First-principles data

rhombohedral Cu2 Mg1 O4 [R3m, rhombohedral] / r²SCAN / energy above hull: 74 meV/atom / cohesive energy: 4.20 eV/atom / states at Fermi level: 0.23 per eV per atom / unenhanced Sommerfeld coefficient: 3.71 mJ/(mol K²) / density: 5.07 g/cm³
amorphous silicon lithium oxide (Li/(Si+Li) = 0.1) / r2SCAN+rVV10 (remark: a learned potential made the glass) / vibrational entropy at 300 K: 1.71 k_B per atom / zero-point energy: 103 meV/atom
monoclinic O4 Te1 Zn1 [P2/c, monoclinic], element: Te / PBEsol, harmonic / ratio of the lowest phonon gap's upper edge to its lower (1 if there is no gap) by PBEsol: 1.02 / zero-point energy by PBEsol: 67.7 meV per atom / vibrational entropy at 298 K by PBEsol: 115.2 J/(mol K) / mean frequency of Te's vibrations by PBEsol: 239 cm⁻¹ / mean force constant of Te by PBEsol: 641 N/m / root-mean-square displacement of Te along one axis at 0 K by PBEsol: 0.029 Å
Ba2AgSn6 [P-3m1] / r²SCAN / energy above hull: 43 meV/atom / cohesive energy: 3.38 eV/atom / states at Fermi level: 0.40 per eV per atom / unenhanced Sommerfeld coefficient: 8.55 mJ/(mol K²) / density: 6.80 g/cm³ / formation energy with spin-orbit coupling: -0.434 eV/atom